CoPtNiSi3 in Pmm2, -1.2% uniaxial strain along [100]
functional: DFT (r2SCAN)
D(E) averaged from about 0.2 eV below to about 0.2 eV above EF: 0.518 states/eV per atom
E(ε) − E(0): 0.277 meV atom⁻¹
uniaxial stress (tension positive): -0.550 GPa

Li2Se3Sn in Cc, #9
functional: r²SCAN+rVV10
modulus of elasticity in shear: 12.4 GPa
modulus of elasticity: 32.7 GPa
Poisson's ratio σ: 0.32
theoretical density: 4.05 g/cm^3
bulk modulus under hydrostatic loading: 29.7 GPa
universal elastic anisotropy index: 0.19
experiment: Li2Se3Sn (monoclinic): density 4.078 g/cm³ (single crystal, calculated from X-ray cell)

ClGaTe in Pnnm, #58, Ga vacancy
functional: r²SCAN+rVV10 with HSE06 band edges
remark: further charges may be stable
(2−/3−) defect level above the top of the valence band: 2.16 eV
(2−/3−) defect level below the bottom of the conduction band: 0.87 eV

CrGdO4 zircon
functional: DFT (r2SCAN)
formation energy: -2.79 eV/atom

CaMn2O4Sb in C2/c, #15
functional: r²SCAN+U
2p-projected electron count per O site in the occupied bands: 5.2
O 2p-band center vs. EF (occupied states): -4.81 eV

C8H8N2Se in P21/c
functional: r²SCAN+rVV10
V/N: 10.1 A^3/atom

Ge2LaNi in Cmcm, #63
functional: DFT (r2SCAN)
electronic DOS at the Fermi energy: 0.45 per eV per atom

Ca2N3Ta in Cmc21, #36
functional: DFT (r2SCAN)
VB1–VB2 splitting: 0.07 eV

BaCu4S4 in I4/m
functional: DFT (r2SCAN)
minimum copper–sulfur bond distance d_min: 2.27 Å
minimum barium–sulfur bond distance d_min: 3.27 Å

La4YN5 in I4, at 300 K
functional: DFT (r2SCAN)
lattice thermal conductivity along the a axis: 4.0 W/m·K
lattice contribution to the b-axis thermal conductivity: 4.0 W/m·K
lattice thermal conductivity along the c axis: 3.5 W/m·K

B14Cl2Li10O25 in F23, #196
functional: DFT (r2SCAN)
largest linear electro-optic coefficient: 0.45 pm/V
largest product of the cubed refractive index and the Pockels coefficient: 1.97 pm/V
max. EO figure of merit n³r/εr (εr parallel to the field): 0.24 pm/V
index of refraction: 1.641

Cu2F9HgTl3 in P-3m1, #164
functional: hybrid DFT (HSE06)
magnitude of the largest Cu magnetic moment within atomic spheres: 0.85 μ_B